Calculated properties

* Hf8MoPt2 [C2/m, No. 12]: DFT-r2SCAN occupation n_5d per Hf atom 3.0, centroid of the occupied Hf 5d PDOS (EF = 0) -1.96 eV, occupation n_4d per Mo atom 5.6, centroid of the occupied Mo 4d PDOS (EF = 0) -1.63 eV, occupation n_5d per Pt atom 8.7, centroid of the occupied Pt 5d PDOS (EF = 0) -4.45 eV
* MnNiRuAl [F-43m, No. 216]: DFT-r2SCAN free-carrier plasma energy without interband screening 1.95 eV, lowest-energy plasmon 17.50 eV, absorptance averaged over the solar spectrum in the opaque limit 45 %, luminous transmittance of a 10 nm thick film 20 %, absorptive part ε2 of the interband dielectric function averaged from 800 to 2500 nm 29
* Pb3ZnSSe3 [Cm, No. 8]: SG4 average electron effective mass 0.26 m0
* AgAu2F12 [P-1, No. 2]: r2SCAN+rVV10 (remark: without LO-TO splitting) highest Γ-point phonon frequency 663 cm⁻¹